Simulation summary

Calculations on amorphous Si59Al30Zr11 oxide with r²SCAN+rVV10 (remark: a learned potential made the glass; the cells have voids) yield a ⟨Z*⟩ of Al of 2.73 e, a ⟨Z*⟩ of O of -1.73 e, a ⟨Z*⟩ of Si of 3.23 e and a ⟨Z*⟩ of Zr of 4.26 e.

With r²SCAN+rVV10, we obtain for a-HfAlO$_{x}$ (Hf:Al = 56:44) (remark: a learned potential made the glass) a ⟨Z*⟩ of Al of 2.98 e, a ⟨Z*⟩ of Hf of 4.82 e and a ⟨Z*⟩ of O of -2.26 e.

Calculations on a-Ta-Ge-Al-O (cation ratio Ta:Ge:Al = 58:31:11) with r²SCAN+rVV10 (remark: a learned potential made the glass) yield a ⟨Z*⟩ of Al of 3.23 e, a ⟨Z*⟩ of Ge of 3.76 e, a ⟨Z*⟩ of O of -2.21 e and a ⟨Z*⟩ of Ta of 5.90 e.

Calculations on a-Al-Si-Ba-O-N (cation ratio Al:Si:Ba = 62:30:8, N/(N+O) = 0.34) with r²SCAN+rVV10 (remark: a learned potential made the glass) yield a ⟨Z*⟩ of Al of 2.68 e, a ⟨Z*⟩ of Ba of 2.71 e, a ⟨Z*⟩ of N of -2.23 e, a ⟨Z*⟩ of O of -1.93 e and a ⟨Z*⟩ of Si of 3.06 e.